Calculated properties

| compound | space group | case | theory | remark | result |
|---|---|---|---|---|---|
| Al₃Ga₄ | C2/m, #12 | - | r2SCAN meta-GGA | - | volume-normalized absorption cross section of a small nanosphere in water (400–700 nm) 2.8 μm²/μm³; volume-normalized absorption cross section of a small nanosphere in water (700–1350 nm) 0.78 μm²/μm³ |
| MnRe | Pmc2₁, #26 | - | r2SCAN meta-GGA | - | maximum atomic magnetic moment μ_max 3.44 μ_B; μ0M 0.00 T; magnitude of the spin polarization at the Fermi level 0.00 %; energy change from FM to the most stable non-FM ordering -136 meV per magnetic atom |
| HgTe₄Zn₃ | Pmn2₁, #31 | Te_Hg | HSE06 hybrid DFT | further charges may be stable | ε(2+/+) − Ev 0.02 eV; Ec − ε(2+/+) 1.63 eV; ε(+/0) − Ev 0.22 eV; donor ionization energy (+/0) 1.42 eV; ε(0/2-) − Ev 1.24 eV; Ec − ε(0/2-) 0.40 eV |
| Mo₂O₉SbY | C2/c, #15 | Zr_Y, 4e (0, 0.67, 0.25) | r2SCAN with HSE06 band edges | further charges may be stable | emission FWHM at 300 K for hole capture in charge state 0 0.69 eV |
| CuSnZr | Pnma, #62 | - | r2SCAN meta-GGA | - | lightness in the CIE L*a*b* color space 73; a* (CIELAB colour) 1; CIELAB b* -1; C* (CIELAB color) 1 |
| Mg₃NF₃(100)/SnO(001) heterostructure | - | - | r2SCAN+rVV10 with HSE06 band edges | - | valence band step from the substrate to the film -1.90 eV; conduction band step from the substrate to the film 3.34 eV |
| AgCaPdY | F4̄3m, #216 | - | OFR2 | - | enthalpy of formation -0.5 eV atom⁻¹ |
| fcc Co(100)/ZrTe(101̄0) | - | - | r2SCAN+rVV10 | - | closest atomic contact across the interface 2.55 Å; work function of the film minus that of the substrate -0.07 eV |
| Ba₃Ir₂O₉Sc | P3̄m1, #164 | - | HSE06 hybrid DFT | - | magnitude of the largest Ir magnetic moment within atomic spheres 0.74 μ_B; magnitude of the largest O magnetic moment within atomic spheres 0.21 μ_B |
| Ca2Pt5Si2 | P4/mmm | - | r2SCAN meta-GGA | - | EFG asymmetry parameter η at the Si site 0.00 |
| Ba6AuN2 | C2/m | - | r2SCAN+rVV10 | - | distance between the nearest barium and nitrogen atoms 2.70 Å; distance between the nearest barium and gold atoms 3.15 Å |
| BaO₇Si₂Zr | P2₁/c, #14 | - | r2SCAN meta-GGA | - | distance between the nearest silicon and oxygen atoms 1.61 Å; distance between the nearest zirconium and oxygen atoms 2.03 Å; distance between the nearest barium and oxygen atoms 2.66 Å |
| NbTa₂Ti | F4̄3m, #216 | - | r2SCAN meta-GGA | metallic, and in good metals electrons carry most of the heat | bulk/shear modulus ratio 4.54; longitudinal speed of sound 4.23 km/s; transverse speed of sound 1.75 km/s; average acoustic velocity 1.98 km/s; TD 225 K; κL,min 0.63 W m-1 K-1 |
| Bi₂CoLa₆ | Amm2, #38 | - | r2SCAN+rVV10 | - | volume per atom 32 Å^3/atom |
| high-temperature yttrium borohydride | - | Hf_Y, at the chemical potentials of the host's decomposition phases | r2SCAN with HSE06 band edges | - | defect formation energy ΔHD,q (q = +1, EF = EV) -0.84 eV; defect formation energy ΔHD,q (q = 0, EF = EV) 3.85 eV; defect formation energy ΔHD,q (q = -1, EF = EV) 10.06 eV |
| Ca₃IrNaO₆ | R3̄c, #167 | - | r2SCAN meta-GGA | - | abs(CQ) for Ca 2.59 MHz; highest-frequency Ca NQR line 0.544 MHz; electric field gradient Vzz at O 8.71 ×10²¹ V/m²; EFG asymmetry parameter η at the O site 0.42; abs(CQ) for O 5.39 MHz; highest-frequency O NQR line 1.57 MHz |